{"compound": "monoclinic AgAuCa2P2", "space_group": "C2/m, No. 12", "method": "PBEsol", "unit-cell volume [Å³]": 485.0, "number of formula units Z": 4}